Computed values

Formula & Space group & Theory & Density of states at the Fermi energy [per eV per atom] \\
\hline
As2 La1 Pd2 & P4/nmm, No. 129 & r2SCAN & 0.32 \\
Ir1 Pt3 & P4/nmm, No. 129 & r2SCAN & 1.44 \\
N1 Sc3 Si1 & P4/mbm, No. 127 & r2SCAN & 0.60 \\
Bi1 Pd1 Sr1 & Pnma, No. 62 & r²SCAN+rVV10 & 0.56 \\
Fe3 Ir1 Si4 Sr4 & Pm, No. 6 & r²SCAN+rVV10 & 0.41 \\
Cr1 S4 Ti2 & C2/m, No. 12 & r2SCAN & 0.31 \\
RbKPdAs & Ama2 & r²SCAN+rVV10 & 0.31 \\
Ca5Ni17Ge8 & Amm2 & r2SCAN & 0.54 \\
Al2 Au6 Pd1 & C2/m, No. 12 & r2SCAN & 0.26 \\
SrMnCoAs2 & I-4m2 & r2SCAN & 0.13 \\
Ba2Al3Si2 & C2/m & r2SCAN & 0.35 \\
ScCuB4 & Pbam & r2SCAN & 0.31 \\
Al4 Co1 & Cmmm, No. 65 & r2SCAN & 0.20 \\
L21 CuAuZn$_{2}$ & - & r2SCAN & 0.23 \\
ordered LaSb$_{0.25}$As$_{0.75}$ & Pmmm, No. 47 & r²SCAN+rVV10 & 0.037 \\
Y2ScSe4 & Imma & r²SCAN+rVV10 & 0.28 \\